First-principles data

triclinic AgZn3InS5 [P1] / DFT (r2SCAN) / unit cell volume (20 atoms) 429.0 Å³ / volume per atom 21.45 Å³
AuAg3Sn4 [Pmma] / vdW-DF-cx / unit cell volume 371.7 Å³ / number of atoms in the cell 16 / volume per atom 23.23 Å³
trigonal Pb2NH [P-3m1] / r2SCAN+D3(BJ) / unit cell volume (Z = 1) 69.23 Å³
tetragonal InAlP2 [P-4m2] / PBE+D3(BJ) / unit cell volume 91.94 Å³ / number of formula units Z 1
alpha-nickel molybdate / r2SCAN+U / unit cell volume (Z = 8) 590.4 Å³
Cs2Ni3F8 [C2/m] / r2SCAN+U / unit cell volume 445.6 Å³ / number of atoms in the cell 26
trigonal BaBe2CdB2O6F2 [P-3] / DFT (r2SCAN) / unit cell volume 150.5 Å³ / number of atoms in the cell 14
hexagonal HfPdNiAl [P-6m2] / rSCAN / unit cell volume 123.8 Å³ / number of atoms in the cell 8
coesite (silica) [C2/c] / DFT (r2SCAN) / unit cell volume (Z = 16) 550.1 Å³
ilmenite-type ZnTiO3 [R-3] / CAM-B3LYP / unit cell volume (hexagonal axes, Z = 6) 310.0 Å³
tetragonal YGa2AlN4 [I-4m2] / DFT (PBEsol) / unit cell volume 171.6 Å³ / number of atoms in the cell 16
tetragonal CdBeSe2 [I-42d] / DFT (r2SCAN) / unit cell volume (16 atoms) 354.7 Å³